First-principles data

| compound | space group | method | remark | result |
|---|---|---|---|---|
| TeSe2 | C2/m | r2SCAN+rVV10 shifted to the HSE06 gap | - | calculated absorption threshold measured from the band-gap energy 0.42 eV; E_onset (direct absorption, α = 10/μm) 1.87 eV; coefficient of direct absorption for 589 nm light 19 per μm; ideal solar cell efficiency η (thickness L = 0.5 μm, direct absorption) 20.4 % |
| Y4MgSe7 | Cm | r2SCAN+rVV10 shifted to the HSE06 gap | - | calculated absorption threshold measured from the band-gap energy 1.00 eV; E_onset (direct absorption, α = 10/μm) 3.32 eV; coefficient of direct absorption for 589 nm light 0.55 per μm; ideal solar cell efficiency η (thickness L = 0.5 μm, direct absorption) 11.1 % |
| Li2WBr6 | R-3 | r2SCAN+U+rVV10 shifted to the HSE06 gap | - | calculated absorption threshold measured from the band-gap energy 0.28 eV; E_onset (direct absorption, α = 10/μm) 3.09 eV; coefficient of direct absorption for 589 nm light 5.0 per μm; ideal solar cell efficiency η (thickness L = 0.5 μm, direct absorption) 22.4 % |
| Li3CeY2Se6 | C2/m | r2SCAN shifted to the HSE06 gap | - | calculated absorption threshold measured from the band-gap energy 0.70 eV; E_onset (direct absorption, α = 10/μm) 5.10 eV; coefficient of direct absorption for 589 nm light 0.00 per μm; ideal solar cell efficiency η (thickness L = 0.5 μm, direct absorption) 2.1 % |
| Na3PuSb2Te6 | C2/m | r2SCAN+rVV10 shifted to the HSE06 gap | - | calculated absorption threshold measured from the band-gap energy 0.10 eV; E_onset (direct absorption, α = 10/μm) 2.61 eV; coefficient of direct absorption for 589 nm light 2.9 per μm; ideal solar cell efficiency η (thickness L = 0.5 μm, direct absorption) 23.6 % |
| Cs3Y2ScSe6 | C2/m | r2SCAN+rVV10 shifted to the HSE06 gap | - | calculated absorption threshold measured from the band-gap energy 0.80 eV; E_onset (direct absorption, α = 10/μm) 3.38 eV; coefficient of direct absorption for 589 nm light 0.00 per μm; ideal solar cell efficiency η (thickness L = 0.5 μm, direct absorption) 1.9 % |
| K3Er3ZrSe8 | R-3m | r2SCAN+rVV10 shifted to the HSE06 gap | 4f levels left out | calculated absorption threshold measured from the band-gap energy 0.16 eV; E_onset (direct absorption, α = 10/μm) 3.01 eV; coefficient of direct absorption for 589 nm light 0.00 per μm; ideal solar cell efficiency η (thickness L = 0.5 μm, direct absorption) 15.1 % |
| RbCrGeS3 | P21/m | r2SCAN shifted to the HSE06 gap | - | calculated absorption threshold measured from the band-gap energy 0.24 eV; E_onset (direct absorption, α = 10/μm) 2.14 eV; coefficient of direct absorption for 589 nm light 8.9 per μm; ideal solar cell efficiency η (thickness L = 0.5 μm, direct absorption) 25.0 % |
| Na2FeSnS4 | I-4 | r2SCAN+rVV10 shifted to the HSE06 gap | - | calculated absorption threshold measured from the band-gap energy 0.13 eV; E_onset (direct absorption, α = 10/μm) 2.58 eV; coefficient of direct absorption for 589 nm light 0.00 per μm; ideal solar cell efficiency η (thickness L = 0.5 μm, direct absorption) 10.7 % |
| K5SrNbP4 | Cc | r2SCAN+rVV10 shifted to the HSE06 gap | - | calculated absorption threshold measured from the band-gap energy 0.12 eV; E_onset (direct absorption, α = 10/μm) 2.40 eV; coefficient of direct absorption for 589 nm light 1.6 per μm; ideal solar cell efficiency η (thickness L = 0.5 μm, direct absorption) 19.7 % |
| Rb3LiPtO4 | C2/c | r2SCAN shifted to the HSE06 gap | - | calculated absorption threshold measured from the band-gap energy 0.01 eV; coefficient of direct absorption for 589 nm light 0.030 per μm; ideal solar cell efficiency η (thickness L = 0.5 μm, direct absorption) 23.7 % |
| Tl2MnTi2Se6 | C2/m | r2SCAN+rVV10 shifted to the HSE06 gap | - | calculated absorption threshold measured from the band-gap energy 0.28 eV; E_onset (direct absorption, α = 10/μm) 1.17 eV; coefficient of direct absorption for 589 nm light 28 per μm; ideal solar cell efficiency η (thickness L = 0.5 μm, direct absorption) 19.2 % |
| Ag4ZnF6 | P4/mnc | r2SCAN shifted to the HSE06 gap | - | calculated absorption threshold measured from the band-gap energy 0.96 eV; E_onset (direct absorption, α = 10/μm) 4.89 eV; coefficient of direct absorption for 589 nm light 0.00 per μm; ideal solar cell efficiency η (thickness L = 0.5 μm, direct absorption) 1.8 % |
| KPdHCl6 | P-1 | r2SCAN+rVV10 shifted to the HSE06 gap | - | calculated absorption threshold measured from the band-gap energy 0.11 eV; E_onset (direct absorption, α = 10/μm) 2.44 eV; coefficient of direct absorption for 589 nm light 0.00 per μm; ideal solar cell efficiency η (thickness L = 0.5 μm, direct absorption) 16.4 % |
| C12H8N2O4S | C2/c | r2SCAN+rVV10 shifted to the HSE06 gap | - | calculated absorption threshold measured from the band-gap energy 0.00 eV; E_onset (direct absorption, α = 10/μm) 2.74 eV; coefficient of direct absorption for 589 nm light 0.00 per μm; ideal solar cell efficiency η (thickness L = 0.5 μm, direct absorption) 9.5 % |
| CaMgTe2 | R-3m | r2SCAN+rVV10 shifted to the HSE06 gap | - | calculated absorption threshold measured from the band-gap energy 0.92 eV; E_onset (direct absorption, α = 10/μm) 3.57 eV; coefficient of direct absorption for 589 nm light 0.00 per μm; ideal solar cell efficiency η (thickness L = 0.5 μm, direct absorption) 1.6 % |
| InUBr5 | C2/c | r2SCAN+U shifted to the HSE06 gap | - | calculated absorption threshold measured from the band-gap energy 0.09 eV; coefficient of direct absorption for 589 nm light 0.00 per μm; ideal solar cell efficiency η (thickness L = 0.5 μm, direct absorption) 8.1 % |
| BaBiSe3 | C2/m | r2SCAN+rVV10 shifted to the HSE06 gap | - | calculated absorption threshold measured from the band-gap energy 0.08 eV; E_onset (direct absorption, α = 10/μm) 1.57 eV; coefficient of direct absorption for 589 nm light 31 per μm; ideal solar cell efficiency η (thickness L = 0.5 μm, direct absorption) 30.2 % |
| Na4Ba3As4 | Immm | r2SCAN+rVV10 shifted to the HSE06 gap | - | calculated absorption threshold measured from the band-gap energy 0.30 eV; E_onset (direct absorption, α = 10/μm) 2.54 eV; coefficient of direct absorption for 589 nm light 6.1 per μm; ideal solar cell efficiency η (thickness L = 0.5 μm, direct absorption) 11.2 % |
| KCuFeS2 | I-4m2 | r2SCAN shifted to the HSE06 gap | - | calculated absorption threshold measured from the band-gap energy 0.54 eV; E_onset (direct absorption, α = 10/μm) 2.79 eV; coefficient of direct absorption for 589 nm light 0.00 per μm; ideal solar cell efficiency η (thickness L = 0.5 μm, direct absorption) 6.1 % |
| GeSi2Se6 | C2/c | r2SCAN+rVV10 shifted to the HSE06 gap | - | calculated absorption threshold measured from the band-gap energy 0.37 eV; E_onset (direct absorption, α = 10/μm) 2.72 eV; coefficient of direct absorption for 589 nm light 0.0064 per μm; ideal solar cell efficiency η (thickness L = 0.5 μm, direct absorption) 11.8 % |
| Sr5SiSb2 | Pnma | r2SCAN+rVV10 shifted to the HSE06 gap | - | calculated absorption threshold measured from the band-gap energy 0.19 eV; E_onset (direct absorption, α = 10/μm) 1.53 eV; coefficient of direct absorption for 589 nm light 28 per μm; ideal solar cell efficiency η (thickness L = 0.5 μm, direct absorption) 26.0 % |
| Sr6ZnRu2O12 | C2/m | r2SCAN shifted to the HSE06 gap | - | calculated absorption threshold measured from the band-gap energy 0.09 eV; E_onset (direct absorption, α = 10/μm) 2.71 eV; coefficient of direct absorption for 589 nm light 0.00 per μm; ideal solar cell efficiency η (thickness L = 0.5 μm, direct absorption) 10.4 % |
| HgZn2S3 | Fdd2 | r2SCAN shifted to the HSE06 gap | - | calculated absorption threshold measured from the band-gap energy 0.03 eV; E_onset (direct absorption, α = 10/μm) 3.22 eV; coefficient of direct absorption for 589 nm light 0.00 per μm; ideal solar cell efficiency η (thickness L = 0.5 μm, direct absorption) 19.3 % |
| BaY(PO4)2 | C2/m | r2SCAN shifted to the HSE06 gap | - | calculated absorption threshold measured from the band-gap energy 0.28 eV; E_onset (direct absorption, α = 10/μm) 2.18 eV; coefficient of direct absorption for 589 nm light 0.94 per μm; ideal solar cell efficiency η (thickness L = 0.5 μm, direct absorption) 16.5 % |
| Ba2GdCu5S6 | C2/m | r2SCAN shifted to the HSE06 gap | - | calculated absorption threshold measured from the band-gap energy 0.57 eV; E_onset (direct absorption, α = 10/μm) 2.97 eV; coefficient of direct absorption for 589 nm light 0.14 per μm; ideal solar cell efficiency η (thickness L = 0.5 μm, direct absorption) 12.1 % |
| Fr3Hg2Cl7 | I4/mmm | r2SCAN+rVV10 shifted to the HSE06 gap | - | calculated absorption threshold measured from the band-gap energy 1.26 eV; E_onset (direct absorption, α = 10/μm) 4.34 eV; coefficient of direct absorption for 589 nm light 0.00 per μm; ideal solar cell efficiency η (thickness L = 0.5 μm, direct absorption) 3.3 % |
| InPaV2O8 | I-4 | r2SCAN shifted to the HSE06 gap | - | calculated absorption threshold measured from the band-gap energy 0.22 eV; E_onset (direct absorption, α = 10/μm) 2.56 eV; coefficient of direct absorption for 589 nm light 0.00 per μm; ideal solar cell efficiency η (thickness L = 0.5 μm, direct absorption) 14.1 % |
| BaMg2N2 | P-3m1 | r2SCAN shifted to the HSE06 gap | - | calculated absorption threshold measured from the band-gap energy 0.36 eV; E_onset (direct absorption, α = 10/μm) 2.52 eV; coefficient of direct absorption for 589 nm light 0.00 per μm; ideal solar cell efficiency η (thickness L = 0.5 μm, direct absorption) 13.3 % |
| BaMg2CrH8 | P-3m1 | r2SCAN shifted to the HSE06 gap | - | calculated absorption threshold measured from the band-gap energy 0.25 eV; E_onset (direct absorption, α = 10/μm) 1.53 eV; ideal solar cell efficiency η (thickness L = 0.5 μm, direct absorption) 24.2 % |
| Al2CrO5 | C2/c | r2SCAN+U shifted to the HSE06 gap | - | calculated absorption threshold measured from the band-gap energy 0.10 eV; E_onset (direct absorption, α = 10/μm) 2.40 eV; coefficient of direct absorption for 589 nm light 0.00 per μm; ideal solar cell efficiency η (thickness L = 0.5 μm, direct absorption) 17.0 % |
| CuInGeSe4 | I-4 | r2SCAN+rVV10 shifted to the HSE06 gap | - | calculated absorption threshold measured from the band-gap energy 0.03 eV; E_onset (direct absorption, α = 10/μm) 2.49 eV; coefficient of direct absorption for 589 nm light 4.3 per μm; ideal solar cell efficiency η (thickness L = 0.5 μm, direct absorption) 26.6 % |